Computed values

orthorhombic NbSnGaO6 (Pna2_1); HSE06; conventional cell volume 396.4 Å³; number of formula units Z 4; volume per atom 11.01 Å³